In1 Sn1 Sr1 [P63mc]
functional: r2SCAN
unit cell volume: 182.9 Å³
number of formula units Z: 2